Ba2MgThSe5 in Cmc21, orthorhombic / r²SCAN+rVV10 / volume of the conventional unit cell: 1080 Å³ / number of formula units Z: 4 / volume per atom: 30.01 Å³
CaPt4Ag in F-43m / MS-B86bl / cell volume (24 atoms): 423.4 Å³
InCu3O2 in R-3m, rhombohedral / MACE-MPA-0 (machine-learned potential) / unit cell volume (hexagonal axes, Z = 3): 287.8 Å³ / volume per atom: 15.99 Å³
PdAlSn in F-43m, cubic / LDA / cell volume V: 226.2 Å³ / number of atoms in the cell: 12
Cs2PoI6 in Fm-3m, cubic / PBEsol / volume of the conventional unit cell: 1608 Å³ / number of atoms in the cell: 36
LaV2Si2C in P4/mmm, tetragonal / PBEsol / cell volume V (Z = 1): 90.33 Å³
Sc2PdCu in P4/mmm, tetragonal / r2SCAN / volume of the unit cell (4 atoms): 69.70 Å³ / volume per atom: 17.43 Å³
YGa2 in I41/amd, tetragonal / PBEsol / volume of the unit cell (12 atoms): 244.0 Å³ / volume per atom: 20.33 Å³